Compound, Space group, Theory, Result
tetragonal Mg2Zn3Te5, I-4m2, r²SCAN+D4, direction-averaged optical dielectric constant 6.545; n∞ (orientational average) 2.558; signed birefringence (nε − nω) -0.037
inverse spinel NiAl2O4, P4_122, r²SCAN+U, Ni 3d PDOS per atom integrated over occupied states 8.2; VBM-referenced center of mass of the occupied Ni 3d partial DOS -2.29 eV; Al 3p PDOS per atom integrated over occupied states 0.7; VBM-referenced center of mass of the occupied Al 3p partial DOS -4.64 eV; O 2p PDOS per atom integrated over occupied states 5.2; VBM-referenced center of mass of the occupied O 2p partial DOS -3.39 eV